With r2SCAN with HSE06 band edges, we obtain for a Co monovacancy (VCo) in Ta4Co5As5 (space group I-4, No. 82) (at (x, y, z) = (0.11, 0.71, 0.49), Wyckoff 8g) a transition level ε(+/0) measured from the VBM of 1.50 eV, a transition level ε(+/0) measured down from the CBM of 0.39 eV, a transition level ε(0/−) measured from the VBM of 1.65 eV and a transition level ε(0/−) measured down from the CBM of 0.23 eV.

Calculations on non-crystalline Mo-Si (23 at.% Si, balance Mo) with r2SCAN (remark: a learned potential made the glass; this method failed its lab check) yield a combined electronic and vibrational thermal conductivity at 600 K of 11.7 W/mK.

With r2SCAN+rVV10, we obtain for PbMn2I6 (space group C2/m, No. 12) a lowest q = 0 optical phonon frequency ν_opt (minus sign if imaginary) of 26.41 1/cm.

With r2SCAN, we obtain for SrNbO3 (space group P4/mbm, No. 127) an ε_2^inter(0.5 eV) of 1.0, an ε_2^inter(0.75 eV) of 0.28, an ε_2^inter(1 eV) of 0.11, an ε_2^inter(1.25 eV) of 0.05, an ε_2^inter(1.5 eV) of 0.03 and an ε_2^inter(2 eV) of 0.02.

Calculations on Y3Rh9B2As (space group P-3m1, No. 164) with r2SCAN yield a 4d-projected local density of states at the Fermi level per eV per yttrium atom of 0.035, a 4d-projected local density of states at the Fermi level per eV per rhodium atom of 0.92, a 2p-projected local density of states at the Fermi level per eV per boron atom of 0.015, a 4s-projected local density of states at the Fermi level per eV per arsenic atom of 0.001 and a 4p-projected local density of states at the Fermi level per eV per arsenic atom of 0.014.

With r2SCAN, we obtain for BaScSn (space group P4/nmm, No. 129) a Fermi-level DOS including spin-orbit effects of 0.21 per eV per atom.

With r2SCAN+rVV10, we obtain for P4/nmm BaHCl(001) on a P6_3/mmc BN(0001) substrate a W_sep of 0.259 J m-2, a d_min (film–substrate) of 3.24 Å and an interface dipole barrier of 0.446 eV.

Calculations on calcium pyrovanadate (Ca2V2O7) (space group P-1, No. 2) with r2SCAN yield an ε_s of 11.4.

With r2SCAN, we obtain for Cu8P2S5 (space group Pmn2_1, No. 31) a volume of 15.3 A^3/atom.

Calculations on a neutral C monovacancy (VC) in HfTi2C3 (space group Immm, No. 71) (C-rich) with r2SCAN yield a defect formation energy of 0.78 eV.

Calculations on Sr6MgZn2 (space group Immm) with r2SCAN yield a bulk modulus of 18.1 GPa.

Calculations on MnCuSb2 (space group Amm2, No. 38) with r2SCAN yield a plasma frequency ω_p of 6.80 eV, a √⟨v_F²⟩ of 8.71 ×10⁵ m/s, a product of electrical resistivity ρ and carrier mean free path λ of 9.78 ×10⁻¹⁶ Ω m², a minimum plasma frequency of 6.67 eV, a largest principal plasma frequency of 6.89 eV and a resistivity × MFP along the best axis of 9.23 ×10⁻¹⁶ Ω m².